With PBE+U, we obtain for Ni₂MnSeO₆ (No. 146) a cell volume V (hexagonal axes, Z = 3) of 314.7 Å³. With DFT-PBEsol, we obtain for Zn₄Pb₃CdSe₈ (No. 156) a cell volume V of 445.5 Å³, a number of atoms in the cell of 16 and a volume per atom of 27.85 Å³. With HSE06+D3, we obtain for ICl3 (P-1) a cell volume V of 268.4 Å³ and a number of formula units Z of 2. With SevenNet-0 (machine-learned potential), we obtain for AlGa₂NSb₂ (No. 156) a cell volume V (Z = 2) of 280.4 Å³.